Simulation summary

| Crystal | Symmetry | System | Functional | Remark | Result | experimental value |
|---|---|---|---|---|---|---|
| Bi₄CdSe₇ | P3̄m1 | - | r2SCAN+rVV10 | - | volume 28.0 Å³/atom | - |
| As₄HgIn₄Se | R3m | - | PET-OMat-S+D3(BJ) (machine-learned potential) | - | lowest optical phonon at the zone centre (negative if imaginary) 20.71 cm⁻¹ | - |
| AsC₂Sc₄ | Cmcm | - | r²SCAN | - | energy of formation -0.94 eV/atom | - |
| Au₃GaPd₄ | I4/mmm | - | r²SCAN | - | energy of formation -0.29 eV/atom | - |
| Al(001)/corundum-type Al₂O₃(112̄0) | - | - | r2SCAN+rVV10 | this method failed a lab check: a work of adhesion's change between two substrates | work of separation 1.40 J/m²; work of adhesion (at most twice the metal's surface energy) 1.40 J/m²; contact angle 80 degrees | Al on Al2O3: work of adhesion = 0.95 J/m² (liquid metal, at metal's melting point) |
| Br₇Cs₂Sn₂Tl | I4/mmm | - | HSE | - | calculated least direct gap 1.44 eV; calculated band gap with spin-orbit coupling 1.21 eV; calculated least direct gap with spin-orbit coupling 1.21 eV | - |
| PbTe | P6₃/mmc | starting model isostructural with NiAs | RPA@r2SCAN | - | energy of formation -0.41 eV/atom | PbTe (altaite, Fm-3m): formation enthalpy = -16.7 kcal/mol |
| Y in place of Ni at the interface of NiSi(001) on Si(001) | - | 1.12×10¹⁴ per cm² | r²SCAN | another sort of site lies lower; the contact is strongly strained; an idealized interface; this method failed its lab check | energy relative to the main interface site (in place of Si, in the interior of Si) 4.36 eV; energy relative to the main interface site (in place of Ni, in the interface) 0.00 eV; energy relative to the main interface site (in place of Si, in the second atomic layer of NiSi) 0.13 eV; energy relative to the main interface site (in place of Ni, in the fourth atomic layer of NiSi) 0.33 eV; energy relative to the main interface site (in place of Ni, in the interior of NiSi) 3.10 eV; energy relative to the main interface site (in place of Si, in the interior of NiSi) 2.73 eV | - |
| Cl₆Rb₂TiTl | Pmmn | - | r2SCAN+U+rVV10 | - | calculated least direct gap 1.69 eV; calculated band gap with spin-orbit coupling 1.69 eV | - |
| CoCs₂F₆ (111) surface | Fm3̄m | outermost layer Cs, subsurface 3 F | r2SCAN+U | - | moment within spheres of topmost atoms (Co) 0.91 μB | - |
| MgPd₂Sn | P4/mmm | - | r²SCAN | metallic, and in good metals electrons carry most of the heat | bulk over shear modulus 3.14; longitudinal sound speed 4.48 km/s; transverse sound speed 2.12 km/s; mean sound speed 2.38 km/s; Debye temperature 277 K; minimum lattice thermal conductivity 0.74 W/(m K) | - |
| CsSnI4 | Cmcm | - | r2SCAN+rVV10 | - | energy of formation -0.87 eV/atom | - |
| HfO₈Zr₃ | P1̄ | - | r²SCAN | - | field gradient Vzz (Hf) 12.6 ×10²¹ V/m²; field gradient's asymmetry (Hf) 0.12; quadrupole coupling size (Hf) 1023 MHz; highest NQR line (Hf) 219 MHz | - |
| Ag₂Cu₂F₇ | Fd3̄m | - | r²SCAN | - | net moment 0.27 μB/atom | - |
| Ba2HfZrN4 | P4mm | - | r²SCAN | - | powder d 4.93 pm/V; largest d with pump and harmonic polarised alike 8.90 pm/V; Miller ratio 0.028 pm/V | - |
| B₂RhTa | Pnma | - | r²SCAN | - | field gradient Vzz (Ta) 15.8 ×10²¹ V/m²; field gradient's asymmetry (Ta) 0.31; quadrupole coupling size (Ta) 1213 MHz; highest NQR line (Ta) 257 MHz; field gradient Vzz (Rh) -3.43 ×10²¹ V/m²; field gradient's asymmetry (Rh) 0.43 | - |
| BeGeP₂ | I4̄2d | electron transport | HSE06 + spin-orbit coupling | - | Seebeck coefficient at 900 K (doping 1e+18 per cm³) -631 μV/K; Seebeck coefficient at 900 K (doping 1e+19 per cm³) -434 μV/K; Seebeck coefficient at 900 K (doping 1e+20 per cm³) -249 μV/K; Seebeck coefficient at 900 K (doping 1e+21 per cm³) -114 μV/K | - |
| B₂BaGa₂O₇ | Cmcm | - | r²SCAN | - | specific heat at 300 K 0.484 J/(g K) | - |
| CS₂ | Cmce | P = 0.5 GPa | DD-r2SCANH | - | calculated band gap 5.37 eV | - |
| Co₆TaTi₅ | Immm | - | r²SCAN | - | energy of formation -0.36 eV/atom | - |
| Ag₂BaGeS₃Se | Cm | - | HSE06 + spin-orbit coupling | - | undoped conductivity over relaxation time (best conducting, 900 K) 0.00052 ×10¹⁸ per Ω m s; undoped conductivity over relaxation time (second, 900 K) 0.00050 ×10¹⁸ per Ω m s; undoped conductivity over relaxation time (third, 900 K) 0.00029 ×10¹⁸ per Ω m s | - |
| MgO₁₆SrZr₇ | P1 | - | DFT-LDA | - | energy of formation -3.66 eV/atom | - |
| As₂Se₃ | P1̄ | holes in the valence band | HSE06 + spin-orbit coupling | - | Seebeck coefficient at 600 K (doping 1e+18 per cm³) 588 μV/K; Seebeck coefficient at 600 K (doping 1e+19 per cm³) 390 μV/K; Seebeck coefficient at 600 K (doping 1e+20 per cm³) 198 μV/K; Seebeck coefficient at 600 K (doping 1e+21 per cm³) 50 μV/K | - |
| VP | Cmcm | - | GGA-PBEsol | - | calculated band gap 0.00 eV | - |
| YZr3 | P63/mmc | - | HISS | - | volume 25.7 Å³/atom | - |
| MoTi₂ | C2/m | - | r²SCAN | - | plasma frequency 4.41 eV; rms Fermi velocity 3.16 ×10⁵ m/s; resistivity times mean free path 8.52 ×10⁻¹⁶ Ω m²; lowest plasma frequency 3.49 eV; highest plasma frequency 4.86 eV; resistivity times mean free path along best axis 6.94 ×10⁻¹⁶ Ω m² | - |
| CoRhAs2 | P21/m | - | PET-OMat-S (machine-learned potential) | - | bulk modulus 154 GPa | - |
| Fe₂Si₂Yb | I4/mmm | - | r²SCAN | - | field gradient Vzz (Fe) -1.59 ×10²¹ V/m²; field gradient's asymmetry (Fe) 0.00; field gradient Vzz (Si) 1.36 ×10²¹ V/m²; field gradient's asymmetry (Si) 0.00 | - |
| KSSeY | R3m | - | PET-OMat-S (machine-learned potential) | - | lowest optical phonon at the zone centre (negative if imaginary) 95.73 cm⁻¹; mean lattice thermal conductivity at 300 K 3.453 W/(m K); lattice thermal conductivity across the c axis at 300 K 4.329 W/(m K); lattice thermal conductivity along the c axis at 300 K 1.701 W/(m K); mean lattice thermal conductivity at 300 K with a single isotope of each element 3.498 W/(m K) | - |
| La₄N₂S₃ | C2/m | - | r2SCAN + spin-orbit coupling | - | undoped Seebeck coefficient (best conducting, 900 K) -633 μV/K | - |
| C₂SSbTi₄ | P6̄m2 | - | r²SCAN | - | field gradient Vzz (C) 0.27 ×10²¹ V/m²; field gradient's asymmetry (C) 0.00; field gradient Vzz (Sb) -25.3 ×10²¹ V/m²; field gradient's asymmetry (Sb) 0.00; quadrupole coupling size (Sb) 332 MHz; highest NQR line (Sb) 99.5 MHz | - |
| Ga₃La | P6₃/mmc | - | r²SCAN | - | permittivity at 633 nm (ε1) -13; permittivity at 633 nm (ε2) 29 | - |